Crystal & Symmetry & Functional & Remark & Hole mobility at 300 K (along c) [cm²/(V s)] \\
\hline
AlBNP & R3m & PBEsol on HSE06 bands + spin-orbit coupling & doubtful & 13.89 \\